DFT results

We ran r2SCAN+U on Cs5O6Pu (C2/m) and found that its magnetic moment is 1.00 μB/formula unit.

When Ge8SbTe (Cmc21) is calculated with r2SCAN+D4, the magnetic moment is 0.00 μB/formula unit.